Computed values

Within MS1, rhombohedral YInSc2N4 (R-3m) is found to have a unit cell volume (hexagonal axes, Z = 3) of 303.4 Å³.

In2GaAl2As5 (Cm) was studied in PET-OMAD-S (machine-learned potential), where its conventional cell volume (20 atoms) equals 497.3 Å³.

tetragonal B2CS (I-42d) was studied in r2SCAN meta-GGA, where its unit-cell volume equals 141.1 Å³, its number of formula units Z equals 4 and its volume per atom equals 8.820 Å³.

rhombohedral AuInCu6S4 (R-3) was studied in DFT (PBEsol), where its unit cell volume (hexagonal axes) equals 576.7 Å³ and its number of atoms in the cell equals 36.

TaTi2Se4Te2 (P3m1) was studied in rev-vdW-DF2, where its cell volume V (Z = 1) equals 217.4 Å³.

Within HSE06 hybrid DFT, tetragonal Tl4SbPBi2 (I-4) is found to have a volume of the conventional unit cell (16 atoms) of 577.4 Å³.

Within r2SCAN meta-GGA, Cu2Zr2O5 (P-1) is found to have a cell volume of 823.0 Å³, a number of formula units Z of 8 and a volume per atom of 11.43 Å³.

Within r2SCAN meta-GGA, orthorhombic Sn2SrO5 (Cmcm) is found to have a cell volume of 438.7 Å³ and a number of formula units Z of 4.